First-principles data

[DFT-r2SCAN] ZrSiO4 (space group I41/amd): Fröhlich αe = 4.78, large electron polaron binding energy = 420.7 meV, Fröhlich polaron mass for electrons = 16.734 m₀, hole Fröhlich coupling constant α = 3.92, hole Fröhlich polaron binding energy E_pol = 341.0 meV, clamped-ion dielectric constant ε∞ for polaron modeling = 3.88